formula  symmetry  method  reflectivity at 450 nm [%]  reflectivity at 550 nm [%]  reflectivity at 633 nm [%]  reflectivity at 650 nm [%]
LaAgZnAl2  I-4m2  r2SCAN meta-GGA  56  54  50  49
CaNi2RuGa4  R-3m  r2SCAN meta-GGA  44  51  60  61
Ni3Te2  R32  r2SCAN meta-GGA  50  59  59  61
Mo2Ir5Pd  Amm2  r2SCAN meta-GGA  64  62  62  62